Simulation summary

We ran PBEsol on L12 Ni3Sn in Pm-3m and found that its unit-cell volume is 49.74 Å³ and its number of atoms in the cell is 4.
We ran MACE-MPA-0 (machine-learned potential) on tetragonal Al2 Co1 Ni1 in P4/mmm, tetragonal and found that its volume of the unit cell (4 atoms) is 47.21 Å³ and its volume per atom is 11.80 Å³.